First-principles data

LaNiCu11 (space group #12)
functional: r2SCAN meta-GGA
number of 3d electrons per copper atom in filled states: 9.8
normalized first moment of the occupied Cu 3d projected density of states about E_F: -3.07 eV

Eu3RuO7 (space group #63)
functional: r2SCAN meta-GGA
number of 2p electrons per oxygen atom in filled states: 4.8
occupied O 2p band center relative to the valence band maximum: -2.64 eV

D03 TbMg3
functional: r2SCAN meta-GGA
number of 5d electrons per terbium atom in filled states: 3.2
normalized first moment of the occupied Tb 5d projected density of states about E_F: -1.43 eV

CrTiNbO6 (space group P42nm)
functional: r2SCAN+U
number of 3d electrons per chromium atom in filled states: 4.0
occupied Cr 3d band center relative to the valence band maximum: -2.14 eV
number of 3d electrons per titanium atom in filled states: 1.8
occupied Ti 3d band center relative to the valence band maximum: -4.02 eV
number of 4d electrons per niobium atom in filled states: 2.4
occupied Nb 4d band center relative to the valence band maximum: -4.60 eV